compound  symmetry  system  method  remark  surface energy per unit area [J m⁻²]
Hf<sub>2</sub>Co<sub>2</sub>Zn  P4/mbm  (111) face  r²SCAN  -  2.06
MgZn2O3  P63mc  (20-21) surface  r²SCAN  may be polar  1.41
PdSnS  P2<sub>1</sub>3  (210) face  r²SCAN  -  0.91
Ba15PbZr12Ti4O48  R3m  (11-20) surface  r²SCAN  -  1.34
GaTi<sub>3</sub>N<sub>2</sub>  P6<sub>3</sub>/mmc  (10-12) face  r²SCAN  -  1.97
BaCu<sub>2</sub>Zn<sub>9</sub>  I4<sub>1</sub>/amd  (411) face  r²SCAN  -  1.15
BaRh<sub>2</sub>Bi<sub>2</sub>  P2<sub>1</sub>/m  (010) face  r²SCAN+rVV10  -  0.88
BaSnN2  R-3m  (11-23) surface  r²SCAN  -  0.27
Y<sub>2</sub>Ir<sub>3</sub>Si<sub>5</sub>  Ibam  (010) face  r²SCAN  -  1.50
MnOF<sub>2</sub>  P2<sub>1</sub>/c  (010) face, 4.9 Å film  HSE06  doubtful: it includes the strain energy of another functional's geometry  0.33
MnHfO<sub>3</sub>  R-3  (10-14) face, terminated by O over 2 O  r²SCAN+U  -  1.02
TaPt<sub>6</sub>Al  P4/mmm  (001) face  r²SCAN  -  2.13
Cs<sub>2</sub>MgGe<sub>4</sub>  F-43m  (311) face  r²SCAN  perhaps lowered by a distortion  0.47
Ag<sub>7</sub>Cu<sub>3</sub>  P4mm  (110) face, 6.0 Å film  r²SCAN+SOC  doubtful: it includes the strain energy of another functional's geometry  1.14
Th<sub>3</sub>OsPt<sub>2</sub>  Pnma  (102) face  r²SCAN  -  1.14
SrSiP<sub>2</sub>  C2/c  (111) face  r²SCAN  -  0.69
Fe<sub>3</sub>ZnSb<sub>8</sub>  P2/m  (212) face  r²SCAN  -  0.60
RhNi<sub>4</sub>  I4/mmm  (001) face, 8.7 Å film  PET-OMat-S (machine-learned potential)  -  2.42
YCuTe2  P3m1  (11-20) surface  r²SCAN+rVV10  -  0.68
CoSi<sub>3</sub>P<sub>3</sub>  P2<sub>1</sub>  (001) face, terminated by Si over SiP  r²SCAN  -  1.46
Cs<sub>3</sub>Lu<sub>2</sub>Ge<sub>3</sub>TaTeO<sub>16</sub>  Cm  (010) face  r²SCAN  -  0.95
La<sub>3</sub>Cu<sub>2</sub>  R-3  (3-1-21) face  r²SCAN  -  0.84
YScCu  I4mm  (110) face, 7.0 Å film  r²SCAN  -  1.13
ThW<sub>2</sub>Si<sub>2</sub>C  P4/mmm  (001) face  r²SCAN  -  1.71
MgLaZn  P-62m  (10-10) face, 19.1 Å film  PBEsol  -  1.10
rocksalt germanium(II) telluride  -  (210) face  r²SCAN+rVV10  perhaps lowered by a distortion  0.41
SrCa<sub>2</sub>N<sub>2</sub>  P-3m1  (11-20) face, 7.9 Å film  PBEsol  -  0.99
Ca<sub>2</sub>Cu<sub>4</sub>SiGe  P-3m1  (10-10) face, 10.6 Å film  optB88-vdW  doubtful: it includes the strain energy of another functional's geometry  1.27
AcI<sub>3</sub> (actinium(III) iodide)  P6<sub>3</sub>/m  (10-10) face  r²SCAN+rVV10  -  0.18
La<sub>5</sub>SbTe<sub>4</sub>  I4/mmm  (112) face  r²SCAN+rVV10  -  0.73
FeIr<sub>2</sub>Pd  R3m  (11-20) face, 5.4 Å film  PBEsol  -  2.81
Li4ScF7  P-1  (01-1) surface  r²SCAN  -  0.13